Within r²SCAN, Sr₂MgIn₃ [Fmmm] is found to have a bandwidth of hyperbolic dispersion of 0.18 eV and a ⟨ε2^inter⟩ (800–2500 nm) of 32.